First-principles data

r²SCAN+rVV10 predicts that Mg2(SO4)S (P21/c) has a cell volume of 448.0 Å³ and a number of atoms in the cell of 32. DFT-HSE06 predicts that Sr3SeTe2 (#71) has a cell volume V of 423.2 Å³, a number of formula units Z of 2 and a volume per atom of 35.27 Å³. MACE-MPA-0 (machine-learned potential) gives CuScSn2O6 (Pmm2) a unit cell volume (10 atoms) of 126.8 Å³. PBEsol+D3 predicts that AuAgS (#63) has a volume of the conventional unit cell (12 atoms) of 219.7 Å³.